Simulation summary

crystal & space group & method & result \\
\hline
Hf3NbSe8 & R-3m & r2SCAN+rVV10 & N(EF) including spin-orbit coupling 0.19 per eV per atom \\
V3Rh2Pt3 & Immm & r²SCAN & N(EF) including spin-orbit coupling 0.66 per eV per atom; cohesive energy per atom with spin-orbit coupling (SOC) 5.52 eV atom⁻¹ \\
Ta4ZnB & P4/mcc & r²SCAN & N(EF) including spin-orbit coupling 0.50 per eV per atom; cohesive energy per atom with spin-orbit coupling (SOC) 6.64 eV atom⁻¹ \\
La5CoSn2 & Pbam & r²SCAN & N(EF) including spin-orbit coupling 0.45 per eV per atom \\
L10 PtZn & P4/mmm & r²SCAN & N(EF) including spin-orbit coupling 0.30 per eV per atom; cohesive energy per atom with spin-orbit coupling (SOC) 3.87 eV atom⁻¹ \\
NbV4W & F-43m & r²SCAN & N(EF) including spin-orbit coupling 0.27 per eV per atom; cohesive energy per atom with spin-orbit coupling (SOC) 5.49 eV atom⁻¹ \\
InBi2 & P21/m & r2SCAN+rVV10 & N(EF) including spin-orbit coupling 0.37 per eV per atom \\
LaPt2SnP & P4/nmm & r²SCAN & N(EF) including spin-orbit coupling 0.53 per eV per atom \\